Calculated properties

Compound  Space group  Theory  Remark  Orientationally averaged effective hole mass (harmonic average) [m0]
KNa2Au3BiSb  R3m  DFT (r2SCAN)  doubtful: the gap is so narrow that the bands may be inverted  0.114